At the r2SCAN meta-GGA level, tetragonal Ti2SiAs3 (P-4m2, #115) shows a density of states at the Fermi level of 0.29 per eV per atom.

According to r2SCAN meta-GGA, orthorhombic Rh5Al2As (Pbam, #55) has a density of states at the Fermi level of 0.68 per eV per atom.